formula, space group, theory, result
Se (selenium), No. 152, DFT (LDA), unit cell volume 69.05 Å³; number of atoms in the cell 3
ordered Hf₀.₅Zr₀.₅, No. 221, DFT-r2SCAN, unit cell volume 44.95 Å³; number of atoms in the cell 2; volume per atom 22.47 Å³
Cd₃Hg₂Te₅, No. 160, r2SCAN+rVV10, unit cell volume (hexagonal axes) 1040 Å³; number of formula units Z 3
Pt2Co5Ni3, P3m1, SevenNet-0 (machine-learned potential), unit cell volume 120.1 Å³; number of formula units Z 1
LuYIr6B2C2, P-6m2, RPBE, unit cell volume 161.9 Å³; number of formula units Z 1; volume per atom 13.49 Å³
C₁₃H₁₆ClCuN₃O₃, No. 2, r2SCAN+rVV10, unit cell volume 683.8 Å³; number of formula units Z 2
LiYCu₂As₂, No. 164, DFT-r2SCAN, unit cell volume (6 atoms) 98.34 Å³
Li₄SiTeS₃, No. 62, DFT-r2SCAN, unit cell volume 726.1 Å³; number of atoms in the cell 36
B1 magnesium telluride, -, DFT-PBEsol, unit cell volume 206.0 Å³; number of formula units Z 4
2H-tungsten ditelluride, -, rev-vdW-DF2, unit cell volume 152.8 Å³; number of atoms in the cell 6
PbGeP₂, No. 122, rev-vdW-DF2, unit cell volume 392.7 Å³; number of atoms in the cell 16
SrYInSnO6, R3, DFT-HSE06, unit cell volume (hexagonal axes) 422.6 Å³; number of atoms in the cell 30
Hg3ZnSeTe3, R3m, Stillinger-Weber (force field), unit cell volume (hexagonal axes) 740.9 Å³; number of formula units Z 3; volume per atom 30.87 Å³
LaScPt₂, No. 123, DFT-r2SCAN, unit cell volume (Z = 1) 83.50 Å³; volume per atom 20.88 Å³
Sc₂GaAl₃N₆, No. 156, PET-MAD-S 1.6 (machine-learned potential), unit cell volume (Z = 1) 113.3 Å³
Nb2Cu4AlGa, P4/mmm, DFT-PBEsol, unit cell volume (8 atoms) 109.3 Å³
Zr₆Ru₅Pd, No. 71, DFT-r2SCAN, unit cell volume 420.2 Å³; number of atoms in the cell 24
HgBF₄, No. 12, r2SCAN+rVV10, unit cell volume (Z = 4) 327.8 Å³
CsTlO₂, No. 166, DFT-r2SCAN, unit cell volume (hexagonal axes) 219.7 Å³; number of formula units Z 3
Hf₂Cu₃Ag, No. 99, DFT-r2SCAN, unit cell volume (6 atoms) 94.68 Å³; volume per atom 15.78 Å³
BaSrBiAsO₆, No. 146, DFT (LDA), unit cell volume (hexagonal axes) 410.1 Å³; number of formula units Z 3
Sr₂CuGe, No. 11, DFT-r2SCAN, unit cell volume 233.6 Å³; number of formula units Z 2
SrGe4Se2S3, Immm, r2SCAN+rVV10+SOC, unit cell volume 445.9 Å³; number of atoms in the cell 20
KCo₃Se₃, No. 71, DFT-r2SCAN, unit cell volume 618.8 Å³; number of atoms in the cell 28
Mg₅AuGa₄, No. 123, DFT-r2SCAN, unit cell volume (10 atoms) 183.8 Å³
B₄PAsSb₂, No. 25, DFT-r2SCAN, unit cell volume 122.0 Å³; number of formula units Z 1; volume per atom 15.25 Å³
Sc₂SbSe, No. 166, DFT-PBEsol, unit cell volume (hexagonal axes) 263.4 Å³; number of atoms in the cell 12; volume per atom 21.95 Å³
CaMgO₂ (calcium magnesium oxide), No. 129, DFT (LDA), unit cell volume 98.09 Å³; number of formula units Z 2
Sb₄Se₃Te₃, No. 8, rev-vdW-DF2, unit cell volume 599.1 Å³; number of formula units Z 2
YOBr, R-3m, DFT (LDA), unit cell volume (hexagonal axes) 351.3 Å³; number of formula units Z 6; volume per atom 19.52 Å³
Nb₄Ta₂C₃, No. 12, DFT-PBE, unit cell volume (Z = 2) 253.9 Å³
Fr₂KAm₂Si₄O₁₄, No. 65, DFT-r2SCAN, unit cell volume 744.7 Å³; number of formula units Z 2